First-principles data

Within r2SCAN meta-GGA, K2CdSn (Cmcm) is found to have an elastic constant (C44) of 16.8 GPa, an elastic constant (C55) of 6.8 GPa and an elastic constant (C66) of 4.9 GPa. K3SbO3 (P213) was studied in r2SCAN meta-GGA, where its strongest infrared line equals 613 cm-1, its strongest infrared line's intensity equals 934 km/mol, its total infrared intensity equals 2272 km/mol and its highest polar longitudinal frequency equals 683 cm-1. Within MACE-MPA-0 (machine-learned potential), Fe7Ga (I4/mmm) (ε_biax = +3% in the (110) plane) (remark: without LO-TO splitting) is found to have a highest zone-center phonon frequency of 247 cm⁻¹. Within r2SCAN+rVV10, TbTe (100)/rhombohedral BaTiO3 (11-20) (remark: this method failed a lab check: work of separation) is found to have a work of separation of 1.34 J/m². Within r2SCAN meta-GGA, Ca2Pd5Si3 (Ibam) is found to have a width of hyperbolic range of 0.00 eV and a mean interband ε2 from 800 to 2500 nm of 47. NaTl2PuCl6 (P21/c) was studied in r2SCAN+rVV10, where its volume equals 28.7 Å³ per atom. Within r2SCAN meta-GGA, ScHf2CuAu2Zn3 (Amm2) is found to have an elastic constant (C11) of 128 GPa, an elastic constant (C12) of 124 GPa, an elastic constant (C13) of 124 GPa, an elastic constant (C22) of 186 GPa, an elastic constant (C23) of 89.6 GPa and an elastic constant (C33) of 193 GPa. A sheet of PbAt2 (two layers, parallel, At over Pb) was studied in DFT-LDA, where its ionization potential equals 6.02 eV. Within PBE0, a Si substitutional on Y neighboring a Si substitutional on Y in cubic yttrium oxide (remark: the host may rearrange around Si_Y–Si_Y(+4)) is found to have a transition level above valence band (+4/+3) of 0.76 eV. Nb6PtGe (Pm-3) was studied in r2SCAN meta-GGA, where its states at the Fermi level per eV per atom of its element (Nb 4d) equals 1.30, its states at the Fermi level per eV per atom of its element (Pt 5d) equals 0.60, its states at the Fermi level per eV per atom of its element (Ge 4s) equals 0.039 and its states at the Fermi level per eV per atom of its element (Ge 4p) equals 0.28. Nb4Mo3Pt (Pmmm) (+4.5% biaxial strain in the (001) plane, other dimensions held) was studied in DFT (PBEsol), where its lowest optical phonon at the zone centre (negative if imaginary) equals 47.35 cm⁻¹. Within r2SCAN meta-GGA, NbPd2Pt3 (P21/m) is found to have a plasma frequency of 3.88 eV, a rms Fermi velocity of 4.04 ×10⁵ m/s, a resistivity times mean free path of 13.8 ×10⁻¹⁶ Ω m², a lowest plasma frequency of 3.56 eV, a highest plasma frequency of 4.35 eV and a resistivity times mean free path along best axis of 11.1 ×10⁻¹⁶ Ω m². Sc2NiRh (P4/mmm) was studied in r2SCAN meta-GGA, where its absorption of a small sphere in water (400 to 700 nm) equals 21 μm²/μm³ and its absorption of a small sphere in water (700 to 1350 nm) equals 7.3 μm²/μm³. Sr2Ni(SeO3)2Cl2 (P21/c) was studied in HSE06 hybrid DFT, where its sizes of the largest moments within atomic spheres (Ni) equals 1.71 μB. Within r2SCAN meta-GGA, Hf2VIr3 (R-3m) is found to have a mean Bader basin volume (Hf) of 13.4 Å³, a mean Bader basin volume (V) of 9.8 Å³ and a mean Bader basin volume (Ir) of 20.4 Å³. Within HSE06 hybrid DFT, Mg substituting for In in Yb2Pd2In (P4/mbm) (1 in 6) is found to have a substitution energy of 0.41 eV.